Computed values

r2SCAN+U predicts that Cs2K4Cu2O5 in C2 has a unit-cell volume of 536.1 Å³ and a number of formula units Z of 2.

r²SCAN predicts that CaMg5Bi3 in P2/m, #10 has a unit-cell volume (Z = 8) of 2049 Å³.

r2SCAN+D3(BJ) predicts that TaSSe in R3m, #160 (remark: doubtful) has a unit-cell volume (hexagonal axes, 9 atoms) of 186.8 Å³ and a volume per atom of 20.75 Å³.

PET-OMat-S (machine-learned potential) gives IrNiSi2 in P4mm, #99 a unit-cell volume of 51.67 Å³ and a number of atoms in the cell of 4.

r²SCAN predicts that Lu2Sc4Al2N in I4/mmm, #139 has a unit-cell volume of 365.1 Å³ and a number of atoms in the cell of 18.

LDA predicts that TaMoSe4 in P-6m2, #187 has a unit-cell volume of 120.6 Å³ and a number of formula units Z of 1.

r2SCAN+rVV10 gives Nb3WTe7Se in R3m, #160 a unit-cell volume (hexagonal axes) of 950.0 Å³, a number of formula units Z of 3 and a volume per atom of 26.39 Å³.

LDA predicts that Sn6STe5 in P-3m1, #164 has a unit-cell volume of 349.2 Å³ and a number of formula units Z of 1.

r2SCAN+rVV10 predicts that 3R-MoSSe has a unit-cell volume (hexagonal axes, Z = 3) of 173.2 Å³.

r²SCAN gives Cd4PbS5 in R3m, #160 a unit-cell volume (hexagonal axes, 30 atoms) of 813.5 Å³ and a volume per atom of 27.12 Å³.

HSE06 gives Yb6LuScO2 in Fm-3m, #225 a unit-cell volume (40 atoms) of 1036 Å³.

GGA-PBEsol gives In6P4SbAs in C222, #21 a unit-cell volume (Z = 2) of 653.6 Å³.